Calculated properties

Task: estimate the RPBE result for the (0001) surface plane of intermetallic Y2Ru3Ga (R-3m).
Answer: adsorption energy of intact N2 (RPBE) -1.20 eV